DFT results

C3H8N4O2 (space group P21/c) by r2SCAN+rVV10 -> distance to the convex hull 324 meV atom⁻¹, cohesive energy E_c 4.14 eV atom⁻¹, volumetric mass density 1.55 g/cm^3